{"compound": "HfTi2Ni3PdAs4", "space_group": "Pm", "method": "r²SCAN", "per-atom electron population of the occupied Pd(4d) states": 9.1, "centre of gravity of the occupied Pd 4d states with respect to the Fermi energy [eV]": -4.07, "per-atom electron population of the occupied As(4s) states": 1.6, "centre of gravity of the occupied As 4s states with respect to the Fermi energy [eV]": -12.33, "per-atom electron population of the occupied As(4p) states": 3.8, "centre of gravity of the occupied As 4p states with respect to the Fermi energy [eV]": -4.49}
{"compound": "YPtCrO5", "space_group": "P2_1/c", "method": "r2SCAN+U", "maximum local moment m_max [Bohr magnetons]": 2.40, "magnetization [T]": 0.00, "energy of the lowest non-ferromagnetic order relative to the ferromagnetic state [meV per magnetic atom]": -8}
{"compound": "Bi2Pd3O8", "space_group": "C2/m", "method": "r²SCAN", "hole effective mass at 21° from [101] [mₑ]": 0.61, "hole effective mass at 18° from [10−1] [mₑ]": 1.5, "hole effective mass along the b axis [mₑ]": 3.9}
{"compound": "FeO", "space_group": "C2/c", "method": "HSE06 fit to orders, Monte Carlo", "remark": "classical, and 414 K with the quantum factor", "Néel temperature from HSE06 energy mapping [K]": 276, "expt.": "FeO (fcc Fe sublattice, Fm-3m): Néel temperature 198 K"}
{"compound": "HfAs", "space_group": "Cmcm", "system": "(001)-oriented surface, 10.9 Å thick film", "method": "r²SCAN", "near-Fermi-level density of states (DOS, window half-width ≈ 0.2 eV) [states/eV per atom]": 0.446}
{"compound": "Fr4HgP2", "space_group": "R-3m", "method": "r2SCAN+rVV10", "me* [mₑ]": 0.26}
{"compound": "TaIr2Ge2", "space_group": "Pnnm", "method": "r²SCAN", "avg. Bader vol. (Ta) [Å^3]": 13.1, "avg. Bader vol. (Ir) [Å^3]": 18.4, "avg. Bader vol. (Ge) [Å^3]": 14.2}
{"compound": "Mg2ZnP2", "space_group": "P3m1", "system": "(10-12) surface", "method": "r2SCAN+rVV10", "surface formation energy [J/m²]": 0.88}
{"compound": "Ag4SiP8", "space_group": "I4_1/a", "method": "r2SCAN with spin–orbit coupling", "magnitude of the valence-band spin splitting [meV]": 0.00, "k-linear spin-splitting coefficient of the valence band [eV Å]": 0.00, "conduction-electron spin splitting [meV]": 0.00, "spin-splitting coefficient αCB [eV Å]": 0.00}
{"compound": "BiBO3", "space_group": "P2_1/c", "system": "O_i", "method": "r2SCAN with HSE06 band edges", "remark": "further charges may be stable", "unpaired-electron count n_unp at a net charge of 0": 0.00, "unpaired-electron count n_unp at a net charge of -1": 1, "unpaired-electron count n_unp at a net charge of -2": 0.00}
{"compound": "CaVO2", "space_group": "R-3m", "method": "r2SCAN+U", "bulk modulus K [GPa]": 148}
{"compound": "Rb4OIBr", "space_group": "Cmcm", "method": "r2SCAN with spin–orbit coupling", "magnitude of the valence-band spin splitting [meV]": 0.00, "k-linear spin-splitting coefficient of the valence band [eV Å]": 0.00, "conduction-electron spin splitting [meV]": 0.00, "spin-splitting coefficient αCB [eV Å]": 0.00}
{"compound": "MnPdTe2", "space_group": "R3m", "method": "r2SCAN+rVV10", "DOS(EF) [per eV per atom]": 0.41}
{"compound": "KBi2NbO6", "space_group": "C2/m", "method": "SevenNet-0 (machine-learned potential)", "lowest zone-centre optic mode frequency (negative when imaginary) [cm⁻¹]": -41.15}
{"compound": "La2YPd4Ge3", "space_group": "P-4m2", "method": "r²SCAN", "absorption cross section per unit volume of a small sphere in water from 400 to 700 nm [μm²/μm³]": 19, "absorption cross section per unit volume of a small sphere in water from 700 to 1350 nm [μm²/μm³]": 7.1}
{"compound": "TiNb14Al", "space_group": "P4/mmm", "method": "r²SCAN", "imaginary part of the interband dielectric function at 0.5 eV": 100, "imaginary part of the interband dielectric function at 0.75 eV": 69, "imaginary part of the interband dielectric function at 1 eV": 57, "imaginary part of the interband dielectric function at 1.25 eV": 38, "imaginary part of the interband dielectric function at 1.5 eV": 28, "imaginary part of the interband dielectric function at 2 eV": 18}